r2SCAN+rVV10 run on Zr2PS2(0001) surface [No. 166], S-terminated, with Zr beneath finished: workfunction = 5.59 eV
r2SCAN-L run on VIr3In2(110) surface [No. 123], 8.2 Å film finished: workfunction = 4.57 eV
r²SCAN run on Ru3Ge4As3(111) surface [No. 229] finished: workfunction = 4.62 eV
r²SCAN run on delta-titanium(II) hydride(111) surface finished: workfunction = 4.04 eV